orthorhombic KCu2VSe4 (space group Ama2) | r2SCAN | volume of the conventional unit cell 793.9 Å³ | number of formula units Z 4 | volume per atom 24.81 Å³
GaAlO3 (space group R3m) | PBEsol | volume of the conventional unit cell (hexagonal axes) 143.8 Å³ | number of formula units Z 3
hexagonal Nb2IrAl3 (space group P63/mmc) | PET-OMat-S (machine-learned potential) | volume of the conventional unit cell (Z = 2) 189.1 Å³
trigonal LiTlO2 (space group P3m1) | PBEsol | volume of the conventional unit cell (4 atoms) 51.50 Å³
orthorhombic K2BaIrO5 (space group Immm) | r2SCAN | volume of the conventional unit cell 285.9 Å³ | number of atoms in the cell 18
tetragonal Ga2SiSe (space group I-42d) | r2SCAN | volume of the conventional unit cell 370.2 Å³ | number of formula units Z 4 | volume per atom 23.14 Å³
α-cesium chloride | MACE-MPA-0+D3(BJ) (machine-learned potential) | volume of the conventional unit cell (2 atoms) 70.53 Å³
tetragonal Tm4Zr5Fe2As4 (space group P4/mbm) | PBE | volume of the conventional unit cell 609.6 Å³ | number of formula units Z 2 | volume per atom 20.32 Å³
Ba2AlTaO6 (space group Fm-3m) | vdW-DF-C09 | volume of the conventional unit cell (Z = 4) 505.4 Å³
Ca2MgSi2O7 (space group P-1) | r2SCAN | volume of the conventional unit cell 285.1 Å³ | number of formula units Z 2
bcc silver | PBEsol | volume of the conventional unit cell 34.18 Å³ | number of atoms in the cell 2
tetragonal cesium tetrafluoroargentate(III) (space group I4/mcm) | r2SCAN+rVV10 | volume of the conventional unit cell (Z = 4) 467.8 Å³
orthorhombic SrYCuS3 (space group Cmcm) | PET-OMAD-S (machine-learned potential) | volume of the conventional unit cell 502.0 Å³ | number of atoms in the cell 24 | volume per atom 20.92 Å³
Na3VO4 (space group Pmn21) | r2SCAN | volume of the conventional unit cell 235.2 Å³ | number of formula units Z 2 | volume per atom 14.70 Å³
tetragonal Sc4Zr2In2ON (space group I4/mmm) | vdW-DF2 | volume of the conventional unit cell 379.9 Å³ | number of formula units Z 2 | volume per atom 19.00 Å³
cubic CaPt4Si12 (space group Im-3) | r2SCAN | volume of the conventional unit cell (34 atoms) 585.5 Å³ | volume per atom 17.22 Å³
chalcopyrite zinc tin phosphide (space group I-42d) | AM05 | volume of the conventional unit cell 357.8 Å³ | number of formula units Z 4
monoclinic Ca2ZnIn2 (space group C2/m) | r2SCAN | volume of the conventional unit cell 533.6 Å³ | number of formula units Z 4 | volume per atom 26.68 Å³
trigonal Hf3VP4 (space group P3m1) | PET-OMat-S (machine-learned potential) | volume of the conventional unit cell (8 atoms) 136.1 Å³
tetragonal CsTl4 (space group I4/mmm) | r2SCAN | volume of the conventional unit cell (Z = 2) 367.4 Å³
stannite copper cadmium tin selenide | r2SCAN | volume of the conventional unit cell 392.8 Å³ | number of formula units Z 2
hexagonal LiAuCl2 (space group P63/mmc) | r2SCAN+D4 | volume of the conventional unit cell (Z = 2) 167.6 Å³
tetragonal Sc3ZrCu4 (space group P4/mmm) | r2SCAN | volume of the conventional unit cell (Z = 1) 136.4 Å³
Cu3InO6 (space group Ia-3) | r2SCAN | volume of the conventional unit cell 867.2 Å³ | number of formula units Z 8
corundum (alumina) | BEEF-vdW | volume of the conventional unit cell (hexagonal axes, Z = 6) 263.4 Å³ | volume per atom 8.780 Å³
trigonal titanium aluminide (space group P-3m1) | PBEsol | volume of the conventional unit cell (Z = 2) 65.62 Å³ | volume per atom 16.40 Å³
trigonal B3AlN2As2 (space group P3m1) | r2SCAN | volume of the conventional unit cell 89.04 Å³ | number of formula units Z 1 | volume per atom 11.13 Å³
D03 triiron aluminide | PET-OMat-S (machine-learned potential) | volume of the conventional unit cell (Z = 4) 187.9 Å³
tetragonal ordered PbS0.2Te0.8 (space group I4/mmm) | PBE | volume of the conventional unit cell 675.8 Å³ | number of atoms in the cell 20
hexagonal KHgSb (space group P63/mmc) | r2SCAN | volume of the conventional unit cell 207.6 Å³ | number of formula units Z 2
Ti2InGa (space group P4/mmm) | PET-OMat-S (machine-learned potential) | volume of the conventional unit cell 70.18 Å³ | number of formula units Z 1
rhombohedral silver indium sulfide (space group R-3m) | PET-OMat-S (machine-learned potential) | volume of the conventional unit cell (hexagonal axes) 243.8 Å³ | number of formula units Z 3